DFT results

Compound  Symmetry  Case  Method  Remark  Result
skutterudite rhodium triarsenide  -  -  DFT-r2SCAN  -  interband ε2 at 0.5 eV 4.5; interband ε2 at 0.75 eV 3.6; interband ε2 at 1 eV 3.2; interband ε2 at 1.25 eV 3.3; interband ε2 at 1.5 eV 5.2; interband ε2 at 2 eV 13
PdSc3  Immm  -  r2SCAN+rVV10  -  atomic volume 20.9 Å^3/atom
Rh4ZrCa3  P4/mmm  -  DFT-r2SCAN  -  interband ε2 at 3 eV 8.0; interband ε2 at 5 eV 8.7
Ba2ZrF8  Pnma  -  DFT-HSE06  -  optical permittivity ε_opt 2.43; optical index n 1.56; birefringence Δn 0.026; reflectance R (hν < Eg) 0.048; optical polarizability 12.5 Å³ per formula unit
NpPb2Rb3Se6  C2/m  -  r2SCAN+rVV10  -  mean Bader charge on rubidium atoms 0.79 e; mean Bader charge on lead atoms 0.97 e; mean Bader charge on neptunium atoms 1.91 e; mean Bader charge on selenium atoms -1.04 e
Pnma LaGaO3(100) on Amm2 BaTiO3(010)  -  -  r2SCAN+rVV10  -  interface separation energy 2.91 J/m2; minimum distance across the interface d_min 2.01 Å; interface dipole 0.251 eV
GaIn3Sb4  I-42m  -  r2SCAN+rVV10  without LO-TO splitting  highest-frequency Γ mode without LO–TO splitting 207 cm⁻¹
FeOCl-type titanium nitride bromide  -  nitrogen vacancy (VN), assuming phase equilibrium with the bulk decomposition products  r2SCAN+rVV10 with HSE06 band edges  further charges may be stable  formation energy E_f of the defect with charge +3 for a Fermi level at the top of the valence band -2.25 eV
IrRhSc2  P4/mmm  -  DFT-r2SCAN  -  Re(ε) at 633 nm -8.4; imaginary part of the relative permittivity at 633 nm 11
Ga2ZrHf2  P4/mbm  -  DFT-r2SCAN  -  hafnium electric field gradient (Vzz) 7.11 ×10²¹ V/m²; asymmetry parameter η of the Hf EFG tensor 0.71; Hf quadrupolar coupling constant CQ (absolute value) 579 MHz; highest-frequency Hf NQR line 117 MHz; zirconium electric field gradient (Vzz) 5.26 ×10²¹ V/m²; asymmetry parameter η of the Zr EFG tensor 0.00
BaAu2P4  Fddd  at 300 K  DFT-r2SCAN  -  lattice component of thermal conductivity (κl) 3.1 W/(m·K); isotope-pure lattice thermal conductivity (LTC) 3.1 W/(m·K); κL at 100 nm grain size 2.7 W/(m·K); thermal diffusivity α (lattice only) 1.9 mm²/s; isochoric heat capacity per unit volume 1.59 MJ/(m³ K); heat-capacity-weighted phonon–phonon linewidth in per cent of frequency 1.2
Pt2MoS4Te2  C2/m  -  DFT-PBEsol  doubtful: it relaxed to a cell whose proportions differ from the given one's by over 8%  DOS within ~0.2 eV of EF 0.316 states/eV per atom; spin polarization P close to the Fermi level 2.48 %; maximum local spin moment 0.857 μ_B
IrRhBa2O6  C2/m  -  DFT-r2SCAN  -  average Bader volume of Ba 21.8 Å³; average Bader volume of Rh 11.5 Å³; average Bader volume of Ir 11.4 Å³; average Bader volume of O 12.0 Å³
iridium(III) fluoride (IrF3)  R-3c  hole-type charge carriers  HSE06 with spin–orbit coupling  -  max. power factor/τ (T = 300 K) 9.8 ×10¹⁰ W/(m K² s); max. power factor/τ (T = 600 K) 17 ×10¹⁰ W/(m K² s); max. power factor/τ (T = 900 K) 16 ×10¹⁰ W/(m K² s)
Ga6Co5Mn  Cmmm  -  DFT-PBEsol  -  atomic volume 11.6 Å^3/atom
Al4ZnPd  I4_1/amd  -  DFT-r2SCAN  -  mean Bader charge on palladium atoms -3.63 e; mean Bader charge on zinc atoms -2.42 e; mean Bader charge on aluminum atoms 1.51 e